Simulation summary

Task: estimate the r2SCAN result for NiRh₂O₆ [P3̄1m].
Answer: Curie point Tc 365 K, mean-field estimate of the ordering temperature 641 K, θCW 434 K and magnon energy bandwidth 396 meV

Q: What does r2SCAN give for TiCr₂Mn [F4̄3m]?
A: The Curie point Tc is 2000 K, the mean-field estimate of the ordering temperature is 2870 K and the θCW is -2640 K.

Task: estimate the r2SCAN+U result for NaSn₂MoF₈ [P1̄].
Answer: Curie point Tc 0.68 K, mean-field estimate of the ordering temperature 1.0 K, θCW 1.0 K, magnon energy bandwidth 0.38 meV, spin-wave stiffness constant D 0.83 meV Å² and exchange stiffness constant 0.01 pJ/m

Task: estimate the r2SCAN+rVV10 result for KGeVTe₃ [P2₁/m].
Answer: Curie point Tc 157 K, mean-field estimate of the ordering temperature 874 K, θCW 874 K and magnon energy bandwidth 384 meV

Q: What does r2SCAN give for Ag₆InF₁₂ [R3̄]?
A: The Curie point Tc is 88 K, the mean-field estimate of the ordering temperature is 178 K, the θCW is 178 K, the magnon energy bandwidth is 394 meV, the spin-wave stiffness constant D is 227 meV Å² and the exchange stiffness constant is 0.97 pJ/m.

Task: estimate the r2SCAN+U result for YCrTiO₆ [Cc].
Answer: Curie point Tc 37 K, mean-field estimate of the ordering temperature 49 K, θCW 49 K, magnon energy bandwidth 37 meV, spin-wave stiffness constant D 108 meV Å² and exchange stiffness constant 0.41 pJ/m

Task: estimate the r2SCAN result for Y₅Pd₂Zn [I4/mcm].
Answer: Curie point Tc 13 K, mean-field estimate of the ordering temperature 17 K, θCW 16 K and magnon energy bandwidth 125 meV

Task: estimate the r2SCAN+U result for Cs₂LiCrO₄ [Cc].
Answer: Curie point Tc 6.9 K, mean-field estimate of the ordering temperature 11 K, θCW 11 K, magnon energy bandwidth 9.1 meV, spin-wave stiffness constant D 17 meV Å² and exchange stiffness constant 0.05 pJ/m

Q: What does r2SCAN give for SrIrO₃ [R3̄c]?
A: The Curie point Tc is 275 K, the mean-field estimate of the ordering temperature is 433 K, the θCW is 433 K and the magnon energy bandwidth is 628 meV.

Task: estimate the r2SCAN+U result for MnReF₆ [R3̄].
Answer: Curie point Tc 106 K, mean-field estimate of the ordering temperature 147 K, θCW -135 K, magnon energy bandwidth 26 meV, spin-wave stiffness constant D 183 meV Å² and exchange stiffness constant 1.3 pJ/m

Task: estimate the r2SCAN result for RhPd₆Ag [C2/m].
Answer: Curie point Tc 489 K, mean-field estimate of the ordering temperature 685 K, θCW 549 K and magnon energy bandwidth 923 meV

Q: What does r2SCAN+U give for VSiF₆ [R3̄]?
A: The Curie point Tc is 1.0 K, the mean-field estimate of the ordering temperature is 1.4 K, the θCW is 1.4 K, the magnon energy bandwidth is 0.50 meV, the spin-wave stiffness constant D is 0.85 meV Å² and the exchange stiffness constant is 0.01 pJ/m.

Q: What does r2SCAN+U give for Co₂F₅ [P1̄]?
A: The Curie point Tc is 116 K, the mean-field estimate of the ordering temperature is 191 K, the θCW is -204 K, the magnon energy bandwidth is 35 meV, the spin-wave stiffness constant D is 285 meV Å² and the exchange stiffness constant is 1.4 pJ/m.